YAuSTe (R-3m) was studied in DFT-LDA, where its unit cell volume (hexagonal axes, 24 atoms) equals 573.5 Å³.

Within PET-OMat-S (machine-learned potential), Ir2 Ni1 Pt1 (Pmmm) is found to have a cell volume of 55.78 Å³, a number of atoms in the cell of 4 and a volume per atom of 13.94 Å³.

Br3 Cs3 I1 Rb1 (Amm2) was studied in r²SCAN, where its volume of the conventional unit cell equals 791.7 Å³, its number of formula units Z equals 2 and its volume per atom equals 49.48 Å³.

Within HSE, Ga2 In2 La2 O1 (I4/mmm) is found to have a cell volume V (14 atoms) of 344.1 Å³.

Within PET-MAD-S 1.6+D3(BJ) (machine-learned potential), ZrSn2S4Se2 (Cm) is found to have a volume of the conventional unit cell (Z = 2) of 435.0 Å³ and a volume per atom of 24.17 Å³.

Within GGA-PBE, CaMgSi2O6 (calcium magnesium disilicate) (R-3) is found to have a unit cell volume (hexagonal axes) of 343.9 Å³, a number of formula units Z of 3 and a volume per atom of 11.46 Å³.

Nb3 W2 (C2/m) was studied in MACE-MPA-0 (machine-learned potential), where its unit cell volume equals 345.2 Å³ and its number of formula units Z equals 4.

Within GGA-PBEsol, ZrO2 (Pca21) is found to have a unit cell volume of 134.8 Å³ and a number of formula units Z of 4.

Ta2VC3 (P4/mmm) was studied in GGA-PBEsol, where its unit cell volume equals 124.1 Å³, its number of atoms in the cell equals 12 and its volume per atom equals 10.35 Å³.

Within r2SCAN+U, Cu1 F6 Ni1 Rh1 (P42nm) is found to have a volume of the conventional unit cell (18 atoms) of 212.6 Å³.

Within DFT-LDA, GeBi2S2Te2 (R3m) is found to have a cell volume V (hexagonal axes, Z = 3) of 551.8 Å³.

Ag1 Ca1 La1 Se1 Te2 (Cmcm) was studied in PET-OMat-S (machine-learned potential), where its unit cell volume (Z = 4) equals 712.1 Å³.